Simulation summary

## PtCoRuNb [Pmmm], +3% isotropic strain within the (001) plane
DFT-r2SCAN results
maximum first-shell Nb–neighbour separation r_max: 2.737 Å
strain along the (001) plane normal: -2.470 %